DFT results

r²SCAN run on VCoAl2 (P4/mmm) finished: E_f = -0.39 eV/atom
r2SCAN+SOC run on AgCuGa2O4 (P-6m2), holes (remark: The undoped crystal's own electrons and holes change the coefficient by 10 μV/K or more up to 10¹⁹ per cm³ at 600 K and up to 10²⁰ at 900 K, and the second set's often at heavier doping and lower temperature too. Those values, of which some even have their sign reversed, hang on the gap, and on giving electrons and holes the same relaxation time. r2SCAN usually makes a gap too narrow. HSE06 gives these bands a gap of 1.64 eV) finished: thermoelectric power at 300 K and a carrier density of 1e+18 cm⁻³ = 799 μV K⁻¹, thermoelectric power at 300 K and a carrier density of 1e+19 cm⁻³ = 601 μV K⁻¹, thermoelectric power at 300 K and a carrier density of 1e+20 cm⁻³ = 402 μV K⁻¹, thermoelectric power at 300 K and a carrier density of 1e+21 cm⁻³ = 198 μV K⁻¹
r2SCAN+rVV10 run on LaYS2F2 (P6_3mc) finished: calculated E_g = 3.12 eV
r²SCAN run on Sr2Ca6IrPt (Fm-3m) finished: volume = 36.7 A^3/atom